Simulation summary

1. LaTiO2N (I4/mcm): r²SCAN+rVV10 cell volume (20 atoms) 242.0 Å³
2. Ru3Rh (Amm2): r2SCAN unit cell volume (24 atoms) 324.7 Å³
3. PdV4S8 (I-4m2): r2SCAN unit cell volume (26 atoms) 459.4 Å³
4. CeEuCo4Si4 (P4/mmm): r2SCAN unit cell volume 153.3 Å³, number of atoms in the cell 10
5. Ca2RuO5 (P212121): r2SCAN unit cell volume 398.7 Å³, number of formula units Z 4
6. Al2GeTe (I-42d): HSE06+D3 volume of the conventional unit cell 411.5 Å³, number of formula units Z 4, volume per atom 25.72 Å³
7. La2InGa (P4/mmm): PBEsol volume of the conventional unit cell 110.0 Å³, number of formula units Z 1, volume per atom 27.50 Å³
8. ScMg3 (Pm-3m): PET-OMat-S (machine-learned potential) volume of the conventional unit cell (Z = 1) 91.86 Å³